Simulation summary

crystal & space group & theory & spectral extent of optical hyperbolicity [eV] & average interband dielectric loss factor ε″ over the 800–2500 nm band \\
\hline
tetragonal MgCu3 & I4/mmm, no. 139 & DFT-r2SCAN & 0.00 & 15 \\